{"formula": "orthorhombic ordered Mg0.75Cd0.25Se", "sg": "#31", "case": "(230) facet", "xc": "r2SCAN meta-GGA", "surface energy [J/m2]": 0.46}
{"formula": "tetragonal AgIrZr4", "sg": "#123", "xc": "r2SCAN meta-GGA", "reflectance (450 nm) [%]": 58, "reflectance (550 nm) [%]": 58, "reflectance (633 nm) [%]": 59, "reflectance (650 nm) [%]": 59}
{"formula": "InGaP2", "sg": "P-4m2", "case": "4 + 4 superlattice", "xc": "GGA-PBEsol", "mean lattice thermal conductivity at 300 K [W/(m K)]": 25.85, "lattice thermal conductivity across the c axis at 300 K [W/(m K)]": 29.64, "lattice thermal conductivity along the c axis at 300 K [W/(m K)]": 18.26, "mean lattice thermal conductivity at 300 K with a single isotope of each element [W/(m K)]": 26.47}
{"formula": "orthorhombic CrInMgS4", "sg": "#74", "xc": "r2SCAN meta-GGA", "quadrupole coupling size (In) [MHz]": 67.5, "highest NQR line (In) [MHz]": 11.1, "field gradient Vzz (Cr) [×10²¹ V/m²]": -0.91, "field gradient's asymmetry (Cr)": 0.75, "quadrupole coupling size (Cr) [MHz]": 3.30, "highest NQR line (Cr) [MHz]": 1.80}
{"formula": "orthorhombic KO2Cl", "sg": "#63", "xc": "r2SCAN meta-GGA", "remark": "doubtful: two programs disagree under PBEsol", "lowest optical phonon at the zone centre (negative if imaginary) [cm⁻¹]": -30.82}
{"formula": "triclinic OsCdAc2O8", "sg": "#2", "xc": "r2SCAN meta-GGA", "mean Bader basin volume (Cd) [Å³]": 18.0, "mean Bader basin volume (Ac) [Å³]": 20.6, "mean Bader basin volume (Os) [Å³]": 8.9, "mean Bader basin volume (O) [Å³]": 13.1}
{"formula": "cubic GaCo2Ru", "sg": "#225", "xc": "GGA-PBEsol", "remark": "without LO-TO splitting", "highest zone-center phonon [cm-1]": 234}
{"formula": "TaNi2Te2S", "sg": "P21/m", "xc": "r2SCAN+rVV10", "remark": "metallic, and in good metals electrons carry most of the heat", "bulk over shear modulus": 1.74, "longitudinal sound speed [km/s]": 3.05, "transverse sound speed [km/s]": 1.74, "mean sound speed [km/s]": 1.93, "Debye temperature [K]": 208, "minimum lattice thermal conductivity [W/(m K)]": 0.47}
{"formula": "orthorhombic Ti2PbO5", "sg": "#59", "xc": "r2SCAN meta-GGA", "band edge's slope at 300 K (conduction edge at a fixed lattice) [meV/K]": -0.29, "band edge's zero point shift (conduction edge at a fixed lattice) [meV]": -222, "band edge's shift at 300 K (conduction edge at a fixed lattice) [meV]": -276}
{"formula": "Sc3Pd5Ag", "sg": "P63/mcm", "xc": "r2SCAN meta-GGA", "field gradient Vzz (Sc) [×10²¹ V/m²]": 1.85, "field gradient's asymmetry (Sc)": 0.50, "quadrupole coupling size (Sc) [MHz]": 9.84, "highest NQR line (Sc) [MHz]": 2.05, "field gradient Vzz (Ag) [×10²¹ V/m²]": -1.94, "field gradient's asymmetry (Ag)": 0.00}
{"formula": "monoclinic NaB2F8", "sg": "#12", "xc": "r2SCAN+rVV10 shifted to the HSE06 gap", "refractive index at long wavelengths": 1.48, "electronic permittivity": 2.19, "refractive index at 589 nm": 1.57, "birefringence at long wavelengths": 0.423, "birefringence at 589 nm": 0.613, "onset of direct absorption at 1 per μm [eV]": 2.95}
{"formula": "monoclinic Ga11PdCa", "sg": "#12", "xc": "r2SCAN meta-GGA", "volume [Å³/atom]": 18.4}
{"formula": "Ba2AsSe3Br", "sg": "Pnma", "case": "interstitial H, in the growth that favours it most", "xc": "r2SCAN+rVV10 with HSE06 band edges", "formation energy with Fermi level at valence band top (charge +1) [eV]": 0.51, "formation energy with Fermi level at valence band top (charge 0) [eV]": 1.75, "formation energy with Fermi level at valence band top (charge -1) [eV]": 3.09}
{"formula": "rhombohedral Al3MgCa2", "sg": "#166", "xc": "r2SCAN meta-GGA", "bulk modulus [GPa]": 51}
{"formula": "rhombohedral Pd2KO3", "sg": "#166", "xc": "r2SCAN meta-GGA", "vibrational free energy (50 K) [meV/atom]": 60, "vibrational free energy (100 K) [meV/atom]": 58, "vibrational free energy (200 K) [meV/atom]": 47, "vibrational free energy (298 K) [meV/atom]": 28, "vibrational free energy (600 K) [meV/atom]": -67, "vibrational free energy (1000 K) [meV/atom]": -249}
{"formula": "hexagonal CuNi5", "sg": "#187", "case": "biaxial ε∥ = -1.5%, (0001) plane", "xc": "r2SCAN meta-GGA", "magnetic moment [μB/atom]": 0.56}